First-principles data

Within r2SCAN+rVV10, monoclinic W₂TeS₃ (Pm, monoclinic) is found to have a shear modulus of 37 GPa and a Young's modulus of 89 GPa.
monoclinic lead phosphide PbP₇ (P2₁/c, monoclinic) was studied in r2SCAN, where its shear modulus equals 23.2 GPa, its Young's modulus equals 56.6 GPa, its Poisson ratio equals 0.22, its density equals 3.91 g/cm³, its hydrostatic bulk modulus equals 30.6 GPa and its universal anisotropy index equals 1.6.
Within r2SCAN+rVV10, orthorhombic SrLaAgTe₂Se (Cmcm, orthorhombic) is found to have a shear modulus of 23.2 GPa, a Young's modulus of 59.3 GPa, a Poisson ratio of 0.28, a density of 6.09 g/cm³, a hydrostatic bulk modulus of 44.1 GPa and a universal anisotropy index of 0.24.
Within r2SCAN, rhombohedral Sr-Ca-Pd-Pt compound Sr₂CaPd₃Pt₆ (R3̄m, rhombohedral) is found to have a shear modulus of 56.2 GPa, a Young's modulus of 149 GPa, a Poisson ratio of 0.32, a density of 12.4 g/cm³, a hydrostatic bulk modulus of 140 GPa and a universal anisotropy index of 0.18.
tetragonal Ti₂Mn₂CoRhSi₂ (P4̄m2, tetragonal) was studied in r2SCAN, where its shear modulus equals 143 GPa, its Young's modulus equals 359 GPa, its Poisson ratio equals 0.25, its density equals 7.32 g/cm³, its hydrostatic bulk modulus equals 239 GPa and its universal anisotropy index equals 0.01.
cubic hafnium cobalt boride Hf₂Co₆B (Fm3̄m, cubic) was studied in r2SCAN, where its shear modulus equals 99.6 GPa, its Young's modulus equals 260 GPa, its Poisson ratio equals 0.30, its density equals 11.4 g/cm³, its hydrostatic bulk modulus equals 222 GPa and its universal anisotropy index equals 0.30.
Within r2SCAN, orthorhombic Ba-Zn-Ga compound Ba₂ZnGa₂ (Immm, orthorhombic) is found to have a shear modulus of 12.0 GPa, a Young's modulus of 32.0 GPa, a Poisson ratio of 0.33, a density of 5.20 g/cm³, a hydrostatic bulk modulus of 31.5 GPa and a universal anisotropy index of 22.
Within r2SCAN+rVV10, tetragonal lithium silver aluminum telluride LiAgAl₂Te₄ (I4̄, tetragonal) is found to have a shear modulus of 15.7 GPa, a Young's modulus of 41.7 GPa, a Poisson ratio of 0.33, a density of 4.72 g/cm³, a hydrostatic bulk modulus of 39.8 GPa and a universal anisotropy index of 0.84.
Within r2SCAN, Lu4NiGa12 (Im-3m) is found to have a shear modulus of 59.7 GPa, a Young's modulus of 147 GPa, a Poisson ratio of 0.23, a density of 8.97 g/cm³, a hydrostatic bulk modulus of 90.0 GPa and a universal anisotropy index of 0.01.
hexagonal lanthanum zinc aluminum sulfide La₃ZnAlS₇ (P6₃, hexagonal) was studied in r2SCAN, where its shear modulus equals 28.8 GPa, its Young's modulus equals 74.4 GPa, its Poisson ratio equals 0.29, its density equals 4.35 g/cm³, its hydrostatic bulk modulus equals 57.5 GPa and its universal anisotropy index equals 0.96.
BaSc2S3 (P-3m1) was studied in r2SCAN, where its shear modulus equals 46.0 GPa, its Young's modulus equals 116 GPa, its Poisson ratio equals 0.26, its density equals 4.17 g/cm³, its hydrostatic bulk modulus equals 79.1 GPa and its universal anisotropy index equals 1.1.
monoclinic iridium zinc boride IrZnB (P2₁/m, monoclinic) was studied in r2SCAN, where its shear modulus equals 99.3 GPa, its Young's modulus equals 258 GPa, its Poisson ratio equals 0.30, its density equals 12.5 g/cm³, its hydrostatic bulk modulus equals 208 GPa and its universal anisotropy index equals 0.31.